Calculated properties

Compound & Space group & Theory & Density of states at the Fermi energy [per eV per atom] \\
\hline
BaLaCu2Si2 & P-3m1 & r2SCAN & 0.34 \\
orthorhombic Ag2InSiTe4 & No. 42 & r2SCAN+rVV10 & 0.19 \\
orthorhombic LaCoGa & No. 62 & r2SCAN & 0.59 \\
tetragonal Sr2In7Sn & No. 115 & r2SCAN & 0.25 \\